According to the bands' velocities (r2SCAN, with PBEsol's spin-orbit correction), HgLa₃O₂ [Immm, orthorhombic] has a Drude plasma energy at the r2SCAN level, with any correction for the spin-orbit interaction of 3.18 eV. At the HSE06 level, Ra2TiO4 [P21/c] (temperature: 300) shows a BTE-predicted c-direction phonon thermal conductivity κph at room temperature in HSE06 of 0.75 W/(m K).